Simulation summary

Crystal  Symmetry  Functional  Bulk modulus K at the HSE06 level [GPa]  G_HSE06 [GPa]  HSE06 Young's modulus [GPa]
tetragonal Co2Na4Rb2O5  P42/mnm, tetragonal  hybrid DFT (HSE06)  46  17  46
orthorhombic AlSi2C2N  Cmc21, orthorhombic  hybrid DFT (HSE06)  224  169  404